Computed values

NbRuCu4 (space group F-43m) | r²SCAN | C11: 349 GPa | C12: 143 GPa | C44: 67.4 GPa
hexagonal zinc oxide (10-10) on a triclinic HZO(101) [baddeleyite (-101)] substrate | r²SCAN+rVV10 with HSE06 band edges | valence-band offset (ZnO minus HfZrO4): 0.27 eV | conduction-band offset (ZnO minus HfZrO4): -2.58 eV
Ca7NbSi4O17F (space group Pc) | r²SCAN | C44: 55.0 GPa | C55: 45.4 GPa | C66: 51.7 GPa | C15: 6.3 GPa | C25: -5.4 GPa | C35: 1.7 GPa
Ti3Sb (space group I4/mcm) | r²SCAN | ΔHf: -0.4 eV atom⁻¹
Al3Y2 (space group Fdd2) | r²SCAN | C11: 141 GPa | C12: 50.2 GPa | C13: 29.8 GPa | C22: 121 GPa | C23: 50.2 GPa | C33: 144 GPa
Pt3Se4 (space group R-3m) | r²SCAN+rVV10 | mean atoms-in-molecules (AIM) basin volume for Pt: 18.0 Å^3 | mean atoms-in-molecules (AIM) basin volume for Se: 21.4 Å^3
MgFeSnF6 (space group C2) | r²SCAN+U | conduction-band density-of-states effective mass: 0.44 m_0 | NC (300 K): 7.3e+18 per cm³ | separation between the lowest conduction band and the next one of the same spin: 0.36 eV | separation between Ec↑ and Ec↓: 0.10 eV | hole mass: 29 m_0 | DOS effective mass m*_DOS (holes): 9.0 m_0
GaZnPS (space group R3m) | TASK | theoretical energy difference ΔEg between the smallest direct and fundamental band gaps in TASK: 0.43 eV